Computed values

We ran HSE (33% exact exchange) defect energies with mass action on CuGaS₂–CuAlS₂ alloy (38% CuAlS₂) doped with Zn to 10^15 cm⁻³ and grown at 740 °C at anion share 1 and copper share 1 and found that its log10 of the compensating charge per cm³ is 16.3 and its supersaturation is -1.06 eV.

When a crystal of WS₂ with niobium doping of 10^20.32 per cm³, thermally annealed at 600 °C following 1050 °C growth at anion share 0.6 under hydrogen at 10^−3.5 bar is calculated with our DFT code (r²SCAN) (remark: hydrogen from H2 or its compound with the anion, whichever gives it the lower chemical potential; an upper limit), the log10 of the compensating charge per cm³ is 12.

When AlSb, doped with 10^18.35 cm⁻³ Be, grown at 600 °C with anion share 0.55 is calculated with our DFT code (r²SCAN) (remark: an upper limit), the log10 of the compensating charge per cm³ is 12.

We ran VASP (PBEsol) on MoS2, doped with 10^20.7 cm⁻³ Nb, grown at 650 °C with anion share 0.3 (remark: an upper limit) and found that its log10 of the compensating charge per cm³ is 12.

When a crystal of Cu₂O with sodium doping of 10^18.3 per cm³, thermally annealed at 775 °C following 1000 °C growth at anion share 1 under hydrogen at 10^−2 bar is calculated with HSE06 defect energies in mass-action equilibrium (remark: hydrogen from H2 or its compound with the anion, whichever gives it the lower chemical potential), the log10 of the compensating charge per cm³ is 14.98.

We ran HSE (33% exact exchange) defect energies in mass action on a crystal of GaAs with beryllium doping of 10^17.2 per cm³, thermally annealed at 450 °C following 575 °C growth at anion share 0.5 under hydrogen at 10^−1 bar (remark: an upper limit) and found that its log10 of the compensating charge per cm³ is 12.

We ran our DFT code (r²SCAN) on 10^15.2 cm⁻³ Cd-doped InSe from growth at 300 °C and anion share 1 (remark: an upper limit) and found that its log10 of the compensating charge per cm³ is 12.

We ran VASP (PBEsol) on a crystal of GaAs with magnesium doping of 10^16.87 per cm³, thermally annealed at 500 °C following 1000 °C growth at anion share 0 under hydrogen at 10^−2 bar and found that its log10 of the compensating charge per cm³ is 13.99 and its supersaturation is -0.889 eV.

When CuGaSe2, doped with 10^17.9 cm⁻³ Be, grown at 900 °C with anion share 1 and copper share 1 and 10^−2 bar of hydrogen, annealed at 400 °C is calculated with VASP (PBEsol), the log10 of the compensating charge per cm³ is 19.82 and the supersaturation is -0.708 eV.

We ran VASP (PBEsol with hybrid band edges) on CuAlO2, doped with 10^18.5 cm⁻³ Be, grown at 880 °C with anion share 1 and copper share 1 and found that its log10 of the compensating charge per cm³ is 17.31 and its supersaturation is 0.409 eV.

We ran VASP (PBEsol with hybrid band edges) on 10^15.4 cm⁻³ Na-doped SnO from growth at 450 °C and anion share 0.2 (remark: an upper limit) and found that its log10 of the compensating charge per cm³ is 12.